The (01-12) surface of Ba6Ni5O15 (R32) (ending in O (out of BaO) over O, Ni, O, 2 Ba (out of Ba2O) and 2 O) was studied in r²SCAN+U, where its moment within spheres of topmost atoms (Ni) equals 1.10 μB.
hexagonal La₂Fe₂I(0001) (P6₃/mmc) (terminated by half a layer of I over La) was studied in r²SCAN+rVV10, where its moment within spheres of topmost atoms (Fe) equals 2.31 μB.
Within r²SCAN, tetragonal BaScCo₄P₄(101) (P4/mmm) (terminated by P over P and Co) is found to have a moment within spheres of topmost atoms (Co) of 0.98 μB.
tetragonal Ta₄VMn₅(110) (P4/mmm) (terminated by Ta₄VMn₅ over Ta₄VMn₅) was studied in r²SCAN, where its moment within spheres of topmost atoms (Ta) equals 0.58 μB and its moment within spheres of topmost atoms (V) equals 2.22 μB.
Within r²SCAN, the (0001) surface of SrZnPdF6 (P312) (ending in half a plane of ZnPd over 3 F) is found to have a moment within spheres of topmost atoms (Pd) of 0.00 μB.
orthorhombic ScVPt₂Sn₂(010) (Pmn2₁) (terminated by ScSn over Pt) was studied in r²SCAN, where its moment within spheres of topmost atoms (V) equals 1.78 μB.
Within r²SCAN, orthorhombic Eu₂AuGe₃(111) (Fmmm) (terminated by AuGe over 2 Eu) is found to have a moment within spheres of topmost atoms (Eu) of 6.85 μB.
monoclinic K₂AgF₄(010) (terminated by F over K) was studied in r²SCAN, where its moment within spheres of topmost atoms (Ag) equals 0.56 μB.
Within r²SCAN, the (001) surface of PrMn2Si2 (I4/mmm) (ending in half a plane of Pr over Si) (remark: 4f moments left out) is found to have a moment within spheres of topmost atoms (Mn) of 3.55 μB.